{"compound": "tetragonal Rb2ScSi4O10F", "space_group": "I4/m, No. 87", "system": "electron carriers", "method": "HSE06+SOC", "Seebeck coefficient S at T = 600 K and doping concentration 1e+18 cm⁻³ [μV/K]": -510, "Seebeck coefficient S at T = 600 K and doping concentration 1e+19 cm⁻³ [μV/K]": -315, "Seebeck coefficient S at T = 600 K and doping concentration 1e+20 cm⁻³ [μV/K]": -156}
{"compound": "Cu2InAlSe3S", "space_group": "P1", "system": "electrons", "method": "r2SCAN+SOC", "remark": "The undoped crystal's own electrons and holes change the coefficient by 10 μV/K or more up to 10¹⁸ per cm³ at 900 K, and the second set's often at heavier doping and lower temperature too. Those values hang on the gap, and on giving electrons and holes the same relaxation time. r2SCAN usually makes a gap too narrow. HSE06 gives these bands a gap of 1.55 eV", "Seebeck coefficient S at T = 600 K and doping concentration 1e+18 cm⁻³ [μV/K]": -332, "Seebeck coefficient S at T = 600 K and doping concentration 1e+19 cm⁻³ [μV/K]": -155, "Seebeck coefficient S at T = 600 K and doping concentration 1e+20 cm⁻³ [μV/K]": -53}
{"compound": "orthorhombic Cd2ZnSe2S", "space_group": "Cmc21, No. 36", "system": "electron carriers", "method": "HSE06+SOC", "Seebeck coefficient S at T = 600 K and doping concentration 1e+18 cm⁻³ [μV/K]": -336, "Seebeck coefficient S at T = 600 K and doping concentration 1e+19 cm⁻³ [μV/K]": -155, "Seebeck coefficient S at T = 600 K and doping concentration 1e+20 cm⁻³ [μV/K]": -47}
{"compound": "fergusonite neodymium orthoniobate", "system": "p-type conduction", "method": "hybrid DFT (HSE06)", "Seebeck coefficient S at T = 600 K and doping concentration 1e+18 cm⁻³ [μV/K]": 754, "Seebeck coefficient S at T = 600 K and doping concentration 1e+19 cm⁻³ [μV/K]": 556, "Seebeck coefficient S at T = 600 K and doping concentration 1e+20 cm⁻³ [μV/K]": 360, "Seebeck coefficient S at T = 600 K and doping concentration 1e+21 cm⁻³ [μV/K]": 177}
{"compound": "monoclinic AgGaTeSe", "space_group": "Cc, No. 9", "system": "electron carriers", "method": "HSE06+SOC", "Seebeck coefficient S at T = 600 K and doping concentration 1e+18 cm⁻³ [μV/K]": -306, "Seebeck coefficient S at T = 600 K and doping concentration 1e+19 cm⁻³ [μV/K]": -133, "Seebeck coefficient S at T = 600 K and doping concentration 1e+20 cm⁻³ [μV/K]": -42}
{"compound": "tetragonal CuHg2GaTe4 (copper mercury gallium telluride)", "space_group": "I-42m, No. 121", "system": "electron carriers", "method": "r2SCAN+SOC", "remark": "The undoped crystal's own electrons and holes change the coefficient by 10 μV/K or more up to 10¹⁸ per cm³ at 300 K, up to 10¹⁸ at 600 K and up to 10¹⁹ at 900 K, and the second set's often at heavier doping and lower temperature too. Those values hang on the gap, and on giving electrons and holes the same relaxation time. r2SCAN usually makes a gap too narrow", "Seebeck coefficient S at T = 600 K and doping concentration 1e+18 cm⁻³ [μV/K]": -81, "Seebeck coefficient S at T = 600 K and doping concentration 1e+19 cm⁻³ [μV/K]": -81}
{"compound": "cubic Cu3AsO4", "space_group": "P-43m, No. 215", "system": "electron carriers", "method": "r2SCAN+SOC", "remark": "The undoped crystal's own electrons and holes change the coefficient by 10 μV/K or more up to 10²¹ per cm³ at 300 K, up to 10²¹ at 600 K and up to 10²¹ at 900 K, and the second set's often at heavier doping and lower temperature too. Those values, of which some even have their sign reversed, hang on the overlap, and on giving electrons and holes the same relaxation time. r2SCAN can close a real gap. HSE06 gives these bands a gap of 0.36 eV", "Seebeck coefficient S at T = 600 K and doping concentration 1e+18 cm⁻³ [μV/K]": -8, "Seebeck coefficient S at T = 600 K and doping concentration 1e+19 cm⁻³ [μV/K]": -8, "Seebeck coefficient S at T = 600 K and doping concentration 1e+20 cm⁻³ [μV/K]": -9, "Seebeck coefficient S at T = 600 K and doping concentration 1e+21 cm⁻³ [μV/K]": -21}
{"compound": "trigonal RhSeF", "space_group": "P3m1, No. 156", "system": "electron carriers", "method": "HSE06+SOC", "Seebeck coefficient S at T = 600 K and doping concentration 1e+18 cm⁻³ [μV/K]": -595, "Seebeck coefficient S at T = 600 K and doping concentration 1e+19 cm⁻³ [μV/K]": -398, "Seebeck coefficient S at T = 600 K and doping concentration 1e+20 cm⁻³ [μV/K]": -218, "Seebeck coefficient S at T = 600 K and doping concentration 1e+21 cm⁻³ [μV/K]": -100}
{"compound": "monoclinic BaSnO2 (barium tin oxide)", "space_group": "P21/c, No. 14", "system": "electron carriers", "method": "r2SCAN+SOC", "Seebeck coefficient S at T = 600 K and doping concentration 1e+18 cm⁻³ [μV/K]": -572, "Seebeck coefficient S at T = 600 K and doping concentration 1e+19 cm⁻³ [μV/K]": -376, "Seebeck coefficient S at T = 600 K and doping concentration 1e+20 cm⁻³ [μV/K]": -194, "Seebeck coefficient S at T = 600 K and doping concentration 1e+21 cm⁻³ [μV/K]": -60}
{"compound": "Cs2Pt3Se4", "space_group": "Fmmm", "system": "electrons", "method": "r2SCAN+SOC", "Seebeck coefficient S at T = 600 K and doping concentration 1e+18 cm⁻³ [μV/K]": -718, "Seebeck coefficient S at T = 600 K and doping concentration 1e+19 cm⁻³ [μV/K]": -520, "Seebeck coefficient S at T = 600 K and doping concentration 1e+20 cm⁻³ [μV/K]": -322, "Seebeck coefficient S at T = 600 K and doping concentration 1e+21 cm⁻³ [μV/K]": -129}
{"compound": "CuAuS4", "space_group": "P2/c", "system": "holes", "method": "HSE06+SOC", "Seebeck coefficient S at T = 600 K and doping concentration 1e+18 cm⁻³ [μV/K]": 579, "Seebeck coefficient S at T = 600 K and doping concentration 1e+19 cm⁻³ [μV/K]": 392, "Seebeck coefficient S at T = 600 K and doping concentration 1e+20 cm⁻³ [μV/K]": 209, "Seebeck coefficient S at T = 600 K and doping concentration 1e+21 cm⁻³ [μV/K]": 81}
{"compound": "cubic Ru2HfSi (ruthenium hafnium silicide)", "space_group": "Fm-3m, No. 225", "system": "electron carriers", "method": "r2SCAN+SOC", "remark": "The undoped crystal's own electrons and holes change the coefficient by 10 μV/K or more up to 10¹⁸ per cm³ at 300 K, up to 10¹⁹ at 600 K and up to 10²⁰ at 900 K, and the second set's often at heavier doping and lower temperature too. Those values, of which some even have their sign reversed, hang on the gap, and on giving electrons and holes the same relaxation time. HSE06 gives these bands a gap of 0.80 eV", "Seebeck coefficient S at T = 600 K and doping concentration 1e+18 cm⁻³ [μV/K]": 110, "Seebeck coefficient S at T = 600 K and doping concentration 1e+19 cm⁻³ [μV/K]": -176, "Seebeck coefficient S at T = 600 K and doping concentration 1e+20 cm⁻³ [μV/K]": -339, "Seebeck coefficient S at T = 600 K and doping concentration 1e+21 cm⁻³ [μV/K]": -157}
{"compound": "trigonal AgInP2Se6", "space_group": "P-31c, No. 163", "system": "p-type conduction", "method": "HSE06+SOC", "Seebeck coefficient S at T = 600 K and doping concentration 1e+18 cm⁻³ [μV/K]": 722, "Seebeck coefficient S at T = 600 K and doping concentration 1e+19 cm⁻³ [μV/K]": 523, "Seebeck coefficient S at T = 600 K and doping concentration 1e+20 cm⁻³ [μV/K]": 327, "Seebeck coefficient S at T = 600 K and doping concentration 1e+21 cm⁻³ [μV/K]": 142}
{"compound": "cubic BaPtSi (barium platinum silicide)", "space_group": "P213, No. 198", "system": "electron carriers", "method": "HSE06+SOC", "Seebeck coefficient S at T = 600 K and doping concentration 1e+18 cm⁻³ [μV/K]": 13, "Seebeck coefficient S at T = 600 K and doping concentration 1e+19 cm⁻³ [μV/K]": 13, "Seebeck coefficient S at T = 600 K and doping concentration 1e+20 cm⁻³ [μV/K]": 12, "Seebeck coefficient S at T = 600 K and doping concentration 1e+21 cm⁻³ [μV/K]": 4}
{"compound": "tetragonal zinc titanium nitride", "space_group": "I-42d, No. 122", "system": "electron carriers", "method": "r2SCAN+SOC", "Seebeck coefficient S at T = 600 K and doping concentration 1e+18 cm⁻³ [μV/K]": -545, "Seebeck coefficient S at T = 600 K and doping concentration 1e+19 cm⁻³ [μV/K]": -348, "Seebeck coefficient S at T = 600 K and doping concentration 1e+20 cm⁻³ [μV/K]": -164, "Seebeck coefficient S at T = 600 K and doping concentration 1e+21 cm⁻³ [μV/K]": -46}
{"compound": "NaAlSi3O8", "space_group": "P-1", "system": "holes", "method": "HSE06+SOC", "remark": "The holes are so heavy that they may hop rather than move in bands, which the calculation assumes", "Seebeck coefficient S at T = 600 K and doping concentration 1e+18 cm⁻³ [μV/K]": 787, "Seebeck coefficient S at T = 600 K and doping concentration 1e+19 cm⁻³ [μV/K]": 589, "Seebeck coefficient S at T = 600 K and doping concentration 1e+20 cm⁻³ [μV/K]": 391, "Seebeck coefficient S at T = 600 K and doping concentration 1e+21 cm⁻³ [μV/K]": 192}